DFT results

Task: estimate the r2SCAN result for HfNi2Ir in P4/mmm.
Answer: G 108 GPa, tensile modulus 280 GPa, ν 0.29, theoretical density 14.9 g/cm³, bulk modulus B 221 GPa and universal anisotropic index 0.58

Task: estimate the r2SCAN+rVV10 result for C6H4CuN4O2 in P21/c.
Answer: nearest-neighbour C–H distance 1.08 Å, smallest nitrogen–nitrogen separation d_min 1.15 Å, nearest-neighbour C–O distance 1.24 Å, nearest-neighbour C–N distance 1.34 Å, smallest carbon–carbon separation d_min 1.38 Å and nearest-neighbour Cu–O distance 1.95 Å

Task: estimate the r2SCAN+rVV10 result for strontium metatantalate (001)/lead selenide (110).
Answer: work of separation per unit area 0.569 J m⁻², d_min (film–substrate) 2.61 Å and interfacial dipole -0.376 eV

Q: What does HSE06 give for S vacancy in CaSc2S4 in Pnma (site 4c at 0.47 0.25 0.28) (remark: further charges may be stable)?
A: The (2+/+) defect level above the top of the valence band is 2.17 eV and the (2+/+) defect level below the bottom of the conduction band is 0.10 eV.